{"compound": "C9H10N2O4S", "space_group": "P2_1", "method": "r²SCAN+rVV10", "mean atomic volume [Å³ per atom]": 9.3}
{"compound": "Zr2Ti2N3", "space_group": "C2/m", "method": "DFT (r2SCAN)", "reflectivity at 450 nm [%]": 54, "reflectivity at 550 nm [%]": 54, "reflectivity at 633 nm [%]": 51, "reflectivity at 650 nm [%]": 51}
{"compound": "Al2PN", "space_group": "P-4m2", "method": "DFT (r2SCAN)", "average DOS within approximately ±0.4 eV of the Fermi level [states/eV per atom]": 0.101, "ΔH_mix relative to AlP (F-43m) and AlN (F-43m) [meV/atom]": 311.8}
{"compound": "GeSi2As3", "space_group": "C2/m", "method": "r²SCAN+rVV10 shifted to the HSE06 gap", "calculated absorption threshold measured from the band-gap energy [eV]": 0.45, "E_onset (direct absorption, α = 10/μm) [eV]": 2.51, "direct absorption coefficient at 589 nm [per μm]": 3.0, "theoretical maximum power conversion efficiency of a 0.5 μm thick solar cell from direct absorption [%]": 18.1}
{"compound": "Ti5Al2CN2", "space_group": "R-3m", "system": "(01-12) surface", "method": "DFT (r2SCAN)", "vacuum work function [eV]": 3.81}
{"compound": "diamond cubic silicon", "system": "pair made of a Cr interstitial defect and a substitutional B impurity", "method": "hybrid DFT (HSE06)", "μ_spin(q = +1) [μ_B]": 4, "μ_spin(q = 0) [μ_B]": 5}
{"compound": "PbBaNa2Br6", "space_group": "R3", "method": "r²SCAN+rVV10", "mean Bader effective charge Q_B of Na [e]": 0.87, "mean Bader effective charge Q_B of Ba [e]": 1.58, "mean Bader effective charge Q_B of Pb [e]": 1.23, "mean Bader effective charge Q_B of Br [e]": -0.76}
{"compound": "hexagonal GaTe", "space_group": "P63/mmc", "system": "holes", "method": "HSE06+SOC", "maximum power factor per unit relaxation time (PF/τ) at 300 K [×10¹⁰ W/(m K² s)]": 3.0, "maximum power factor per unit relaxation time (PF/τ) at 600 K [×10¹⁰ W/(m K² s)]": 8.1}
{"compound": "Ti2RhPdAl2", "space_group": "P-6m2", "method": "DFT (r2SCAN)", "shortest Ti–Ti distance [Å]": 2.52, "d_NN(Pd–Al) [Å]": 2.56, "d_NN(Rh–Al) [Å]": 2.56}
{"compound": "SnMn2MgO6", "space_group": "R3", "method": "r²SCAN+U", "elastic stiffness constant C15 [GPa]": -1.1}
{"compound": "Sn4Ge4Se7S5", "space_group": "P1", "method": "rev-vdW-DF2", "conduction-band effective mass [m0]": 0.77}
{"compound": "C20H16Br2Fe2", "space_group": "P21/c", "method": "r²SCAN+rVV10", "energy above the convex hull [meV/atom]": 239, "atomisation energy per atom [eV/atom]": 5.05, "volumetric mass density [g/cc]": 2.12}
{"compound": "ordered Mg3In0.75Al0.25", "space_group": "P4/mmm", "method": "DFT (r2SCAN)", "reflectivity at 450 nm [%]": 84, "reflectivity at 550 nm [%]": 81, "reflectivity at 633 nm [%]": 83, "reflectivity at 650 nm [%]": 84}
{"compound": "CdYCsSe3", "space_group": "Cmcm", "method": "r²SCAN+rVV10", "K/G": 1.51, "P-wave velocity V_P [km s⁻¹]": 3.18, "transverse sound velocity [km s⁻¹]": 1.88, "average elastic wave velocity v_m [km s⁻¹]": 2.09, "θ_Debye [K]": 198, "lower limit of lattice thermal conductivity [W/m·K]": 0.39}
{"compound": "SnCa2Sb4", "space_group": "P-4m2", "method": "r²SCAN+rVV10", "V_zz(Ca) [×10²¹ V/m²]": -0.77, "Ca quadrupolar asymmetry parameter η_Q": 0.88, "absolute value of eQV_zz/h at the calcium nucleus [MHz]": 0.759, "highest ν_NQR(Ca) [MHz]": 0.149, "V_zz(Sn) [×10²¹ V/m²]": 0.60, "Sn quadrupolar asymmetry parameter η_Q": 0.00}
{"compound": "HgCaF4", "space_group": "P4/mmm", "method": "DFT (r2SCAN)", "remark": "doubtful: two programs disagree under PBEsol", "optical extinction coefficient at a wavelength of 193 nm": 0.375}